First-principles data

Within r²SCAN+D3(BJ)-ATM, Ba3Zr2S7 (space group I4/mmm) is found to have a conventional cell volume of 639.2 Å³ and a number of formula units Z of 2. Within r²SCAN+rVV10, Te (space group Pm-3m) is found to have a conventional cell volume of 31.98 Å³ and a number of atoms in the cell of 1. Al2Si2S3O3 (space group P1, No. 1) was studied in GGA-PBEsol, where its conventional cell volume (Z = 1) equals 143.1 Å³. InAg3Li4S4 (space group P-43m, No. 215) was studied in GGA-PBE, where its cell volume (Z = 1) equals 236.8 Å³. TiRuNi2Ge2 (space group P4mm) was studied in PET-OMat-S (machine-learned potential), where its volume of the conventional unit cell (6 atoms) equals 82.14 Å³ and its volume per atom equals 13.69 Å³. Ba2EuNiTa2O9 (space group P-3m1, No. 164) was studied in r²SCANh, where its unit cell volume equals 198.2 Å³, its number of atoms in the cell equals 15 and its volume per atom equals 13.21 Å³. Within r²SCAN, Ta2BeSi (space group P21/m, No. 11) is found to have a unit cell volume of 111.3 Å³ and a number of atoms in the cell of 8. PdTl (space group P213) was studied in r²SCAN, where its unit cell volume equals 156.1 Å³ and its number of formula units Z equals 4. Within GGA-PBEsol, Ca2Ni6SiC (space group R-3m, No. 166) is found to have a cell volume V (hexagonal axes) of 403.2 Å³ and a number of formula units Z of 3. NiRh3O8 (space group Pmmm, No. 47) was studied in r²SCAN, where its cell volume V (36 atoms) equals 361.4 Å³. Li2NiTiO4 (space group P2/m, No. 10) was studied in r²SCAN+U, where its unit cell volume equals 71.76 Å³ and its number of atoms in the cell equals 8. Within SOGGA, PdNiSn4 (space group P4/mmm, No. 123) is found to have a cell volume (6 atoms) of 124.8 Å³ and a volume per atom of 20.79 Å³.